| Formula | Symmetry | Theory | Calculated energy band gap [eV] |
|---|---|---|---|
| IrPS | P21/c | HSE | 2.12 |
| Al(IO3)3 | P63 | HSE | 4.94 |